| compound | symmetry | case | theory | result |
|---|---|---|---|---|
| Ba<sub>8</sub>IrF<sub>2</sub> | C2/m, #12 | - | r2SCAN+rVV10 | formation energy -1.20 eV per atom |
| Tl3BSe3 | P21/m | Pb on Tl's site, site 4f at 0.27 0.56 0.67, in the growth that favours it most | r2SCAN+rVV10 with HSE06 band edges | formation energy with Fermi level in mid gap 0.75 eV |
| Ti<sub>5</sub>Al<sub>2</sub>C<sub>3</sub>(0001) surface | R-3m, #166 | Ti termination above C and, on the other side, Al termination above Ti and C | DFT (r2SCAN) | mean surface energy 2.10 J/m²; mean tensile surface stress averaged over directions 1.3 N/m |
| NbPd<sub>2</sub>Au<sub>6</sub> | C2/m, #12 | - | DFT (r2SCAN) | quadrupole coupling size (Pd) 74.8 MHz; highest NQR line (Pd) 21.3 MHz |